Task: estimate the HISS result for As2 Mn3 O2 Sr2 (space group I4̄m2) (in the unit cell of Ba₂Mn₃As₂O₂).
Answer: magnetic moment 0.56 μB per atom

Q: What does optB88-vdW give for Ag1 C1 N1 (space group P6mm) (remark: doubtful: it relaxed to a cell whose proportions differ from the given one's by over 8%)?
A: The hole mass (harmonic mean over directions) is 1.388 m_e, the elastic constant C11 is 22.00 GPa, the elastic constant C12 is 7.25 GPa, the elastic constant C13 is 3.95 GPa and the elastic constant C33 is 458.8 GPa.

Task: estimate the r2SCAN+rVV10 result for Ag2AuSnTe4 (space group I-42m).
Answer: plasma frequency 2.88 eV, rms Fermi velocity 4.56 ×10⁵ m/s, resistivity times mean free path 29.7 ×10⁻¹⁶ Ω m², lowest plasma frequency 2.82 eV, highest plasma frequency 2.91 eV and resistivity times mean free path along best axis 28.9 ×10⁻¹⁶ Ω m²

Q: What does r2SCAN+rVV10 give for F12 Ge1 Te2 (space group Pnnm)?
A: The energy above hull is 0.0 meV/atom, the cohesive energy is 3.72 eV/atom, the density is 3.98 g/cm³ and the formation energy with spin-orbit coupling is -2.393 eV/atom.

Task: estimate the HSE result for a defect pair of a S-on-O substitution and an interstitial Li atom in monoclinic HfO₂ (space group P2₁/c) (remark: S_O–Li_i(+7) may not be converged; the host may rearrange around S_O–Li_i(+7); a level of S_O–Li_i may be missing).
Answer: metastable transition level above valence band (+7/+6) 1.16 eV and metastable transition level below conduction band (+7/+6) 4.53 eV

Task: estimate the HSE result for Li on Ga's site in wurtzite GaN (space group P63mc) (remark: another spin is within 0.1 eV).
Answer: net spin moment (charge +1) 3 μB

Q: What does r²SCAN give for spinel CdIn₂O₄ (space group Fd3̄m)?
A: The field gradient's asymmetry (O) is 0.00, the quadrupole coupling size (O) is 0.879 MHz and the highest NQR line (O) is 0.264 MHz.

Task: estimate the SevenNet-0 (machine-learned potential) result for O1 Ta6 (space group C2/m) (biaxial ε∥ = +2.4%, (001) plane).
Answer: energy relative to the unstrained cell 7.556 meV/atom and mean in-plane stress, positive in tension 3.023 GPa

Task: estimate the r²SCAN result for Co1 Rh1 Ti1 Zn1 (space group F4̄3m).
Answer: electrons per atom (filled shells, Ti 3d) 2.9, band centre from the Fermi level (filled shells, Ti 3d) -2.41 eV, electrons per atom (filled shells, Co 3d) 8.0, band centre from the Fermi level (filled shells, Co 3d) -1.75 eV, electrons per atom (filled shells, Rh 4d) 8.5 and band centre from the Fermi level (filled shells, Rh 4d) -3.10 eV

Task: estimate the HSE result for Be1 Br4 Rb2 (space group P2₁/m).
Answer: calculated band gap 5.72 eV

Task: estimate the r²SCAN result for K1 Li1 O1 (space group Pnma).
Answer: formation energy -1.56 eV per atom

Task: estimate the r2SCAN+rVV10 result for Cl1 La1 Te1 (space group P4/nmm).
Answer: electron effective mass 0.44 electron masses

When FePS (P21/c) is measured, the band gap is 0.25 eV (arsenopyrite type, ceramic, thermal gap, from resistivity above 500 K, resistivity vs temperature).
Q: What does B3PW91 give for FePS (space group P21/c)?
A: The calculated band gap is 1.79 eV.

Q: What does r2SCAN+rVV10 give for Mo2 S6 W1 (space group P3m1)?
A: The mean Bader basin volume (W) is 12.7 Å³, the mean Bader basin volume (Mo) is 12.4 Å³ and the mean Bader basin volume (S) is 21.7 Å³.

Q: What does r²SCAN give for P5 Y6 (space group C2/m)?
A: The resistivity times mean free path along worst axis is 44.6 ×10⁻¹⁶ Ω m².

Q: What does r²SCAN give for C1 In1 Lu1 Ti2 (space group P4/mmm)?
A: The lowest optical phonon at the zone centre (negative if imaginary) is 101.5 cm⁻¹.